Calculated properties

LaMgIrSn2 (P4/nmm), (001) slab
functional: learned potential, on a structure that it relaxed and DFT didn't
adsorption energy of C by a learned potential, which relaxed the structure: 2.62 eV
adsorption energy of CH3 by a learned potential, which relaxed the structure: 0.52 eV
adsorption energy of C less that of CH3 by a learned potential, which relaxed the structure: 2.10 eV

LaOs2B2 (Fddd), (111) slab
functional: PET-MAD, on a structure that it relaxed and DFT didn't
adsorption energy of C by a learned potential, which relaxed the structure: 1.64 eV

TbCo2P2 (I4/mmm), (103) slab
functional: PET-MAD, on a structure that it relaxed and DFT didn't
adsorption energy of C by a learned potential, which relaxed the structure: 3.54 eV
adsorption energy of CH3 by a learned potential, which relaxed the structure: 0.65 eV
adsorption energy of C less that of CH3 by a learned potential, which relaxed the structure: 2.88 eV